Computed values

Formula	Symmetry	Theory	Remark	Result
GaCdAgTe₃	Cm	MACE-MPA-0+D3(BJ) (machine-learned potential)	-	cell volume V (12 atoms) 382.9 Å³; volume per atom 31.91 Å³
AcCo₃K₂F₁₂	R-3	r2SCAN+U	-	unit cell volume (hexagonal axes, 54 atoms) 811.6 Å³
In3I2Br	P-3m1	r2SCAN+rVV10	-	conventional cell volume (6 atoms) 232.0 Å³
MnFe3	R-3m	DFT (PBEsol)	doubtful	unit cell volume (hexagonal axes, Z = 3) 119.7 Å³